Computed values

Ti5Mo3 (P4/mmm, no. 123), -2.25% uniaxial deformation along [001] by r2SCAN meta-GGA => unit-cell edge length a 3.248 angstrom, c lattice constant 12.25 angstrom, calculated density 6.772 g/cc, nearest-neighbor distance averaged over all atoms 2.685 angstrom, minimum distance from Ti to its nearest neighbors 2.648 angstrom, largest Ti–ligand distance in the first coordination shell 3.248 angstrom
ZnCoSe2 (P-4m2, no. 115) by rVV10 => unit-cell edge length a 4.030 angstrom, c lattice constant 5.389 angstrom, calculated density 5.356 g/cc, nearest-neighbor distance averaged over all atoms 2.499 angstrom
C6Br4O6Ru2 (C2/m, no. 12), at 2 gigapascals by r2SCAN+D3(BJ) => unit-cell edge length a 10.15 angstrom, cell length b 7.149 angstrom, c lattice constant 8.978 angstrom, calculated density 3.679 g/cc, nearest-neighbor distance averaged over all atoms 1.534 angstrom, minimum distance from Ru to its nearest neighbors 1.872 angstrom
Zr3TiS8, P on the S site (next to 1 Ti and 2 Zr) in a sheet, 1 out of 24 by r2SCAN meta-GGA => unit-cell edge length a 7.242 angstrom, thickness excluding van der Waals radii 2.957 angstrom, mean dopant-site bond length (CN = 3) 2.524 angstrom, relative variation of the area per atom -0.555 %